Simulation summary

1. Mo2W3 [I4/mmm, no. 139]: r²SCAN unit cell volume 157.9 Å³, number of atoms in the cell 10